First-principles data

r2SCAN meta-GGA gives Au3AsTe4 [I-42m] a DOS within ~0.2 eV of EF of 0.408 states/eV per atom.

BLYP gives Ti₃BC₃ [P4/mmm, no. 123] (on the lattice of Sc3BC3) a DOS within ~0.2 eV of EF of 0.434 states/eV per atom.

TPSS gives HfV₂C₂N [P3m1, no. 156] a DOS within ~0.2 eV of EF of 0.373 states/eV per atom.

r2SCAN meta-GGA predicts that the (100) surface of PdCuAsO [P4/nmm] (7.8 Å film) has a DOS within ~0.2 eV of EF of 0.444 states/eV per atom.